Task: estimate the DFT (r2SCAN) result for Sr5Ge2Bi (I4/mcm).
Answer: formation energy -0.8 eV per atom

Q: What does DFT (r2SCAN) give for La3RhO7 (Cmcm)?
A: The bulk modulus is 121 GPa.